| Crystal | Symmetry | System | experimental value | Method | Result |
|---|---|---|---|---|---|
| N1 O1 Sb1 | I2_12_12_1, No. 24 | - | - | GGA-PBEsol | computed smallest direct gap 1.305 eV |
| S1 Se7 Ti1 Zr3 | P3m1, No. 156 | - | - | HISS | computed smallest direct gap 1.313 eV |
| Li7TaO6 | R3 | -0.5% biaxial strain in the (10-10) plane | - | evGW0@r2SCAN | computed smallest direct gap 7.638 eV |
| tetrabasic lead sulfate (Pb5SO8) | - | biaxially strained by -2% in the (001) plane | - | optB88-vdW | computed smallest direct gap 2.479 eV |
| strontium zirconate | R3c, No. 161 | in the unit cell of CaZrO3 | - | MS-B86bl | computed smallest direct gap 4.318 eV |
| Na4 O5 W1 | I4, No. 79 | - | - | GGA-PBEsol | computed smallest direct gap 3.655 eV |
| Co1 Cu1 S2 | P6_3/mmc, No. 194 | - | - | B3PW91 | computed smallest direct gap 2.438 eV |
| As3 Ga7 P3 Sb1 | R3m, No. 160 | - | - | GW (G0W0 from r2SCAN) | computed smallest direct gap 0.871 eV |
| Al3 As1 P2 | P3m1, No. 156 | - | - | DFT-LDA | computed smallest direct gap 2.308 eV |
| C10H2F4O2S | P-1, No. 2 | pressurized to 4 GPa | - | HSE06+D3(BJ) | computed smallest direct gap 4.364 eV |
| Mg2 P2 Sr1 | P-3m1, No. 164 | - | - | TASK | computed smallest direct gap 3.305 eV |
| (100)-oriented Gd2S3-type scandium oxide surface | - | thickness t = 5.6 Å | bulk Sc2O3 (cubic, Ia-3): band gap 6.0 eV | HSE | computed smallest direct gap 5.271 eV |
| Br2 Hf1 I4 In2 | C2/m, No. 12 | +3% biaxial (100) strain at constant perpendicular cell length | - | HSE12s | computed smallest direct gap 2.928 eV |
| Mo1 Re1 Se6 Ta1 | Cm, No. 8 | under +0.75% shear between [001] and [010] | - | rev-vdW-DF2 | computed smallest direct gap 0.947 eV |
| LuMoO4I | C2/m | - | - | GGA-PBEsol | computed smallest direct gap 0.657 eV |
| Cd1 Mg1 O2 | Pmmn, No. 59 | - | - | r²SCAN | computed smallest direct gap 2.198 eV |
| Ta3N5 | Cmcm | +3% uniaxial strain along [001], other dimensions held | - | HSE12s | computed smallest direct gap 2.498 eV |
| Cl4 Ga1 Hg1 | P-1, No. 2 | pressurized to 4 GPa | - | HSE06+D3 | computed smallest direct gap 3.897 eV |
| Cs3 La3 S3 Se1 Te2 | Cm, No. 8 | - | - | HSE | computed smallest direct gap 2.870 eV; hole mass (harmonic mean over directions) 0.680 m_e |
| C5 Hf1 Si4 | P3m1, No. 156 | - | - | optB88-vdW | computed smallest direct gap 1.386 eV |
| germanium dioxide | P2_1/c, No. 14 | - | GeO2 (rutile, P42/mnm): band gap 4.68 eV | HSE | computed smallest direct gap 5.020 eV |
| UCu2P2O10 | C2/m | +2% biaxial strain in the (010) plane | - | HSE | computed smallest direct gap 3.879 eV; largest spin moment on one atom 0.788 μB |
| InGaAl2P4 | R3m | - | - | HSE | computed smallest direct gap 2.230 eV |
| titanite-type CaGe2O5 | C2/c | +2% biaxial strain in the (001) plane | - | HSE | computed smallest direct gap 4.409 eV |
| Pt1 S6 Sn1 Zr1 | P3m1, No. 156 | - | - | MS0 | computed smallest direct gap 1.559 eV |
| F3 H1 Li4 | Pm-3m, No. 221 | ε_[111] = -0.75%, uniaxial | - | HLE17 | computed smallest direct gap 8.832 eV |
| C3H9ClSi | P21/m | +3% biaxial strain in the (100) plane, other dimensions held | - | HSE06+D3 | computed smallest direct gap 7.134 eV; energy relative to the unstrained cell 0.393 meV/atom; mean in-plane stress, positive in tension 0.435 GPa |
| selenium dioxide | I4_1/amd, No. 141 | - | - | r2SCAN+D3(BJ) | computed smallest direct gap 0.443 eV |
| SiSe2 | P-3m1 | - | - | HSE06+D3 | computed smallest direct gap 1.901 eV |
| Cs2 I6 Th1 | Fm-3m, No. 225 | - | - | GGA-PBEsol | computed smallest direct gap 2.966 eV |
| CSe2 | P42/mnm | at 4 GPa | - | r2SCAN-L | computed smallest direct gap 1.722 eV |
| Hg1 K2 Se4 Sn1 | I-42m, No. 121 | pressurized to 2 GPa | - | HSE | computed smallest direct gap 2.501 eV |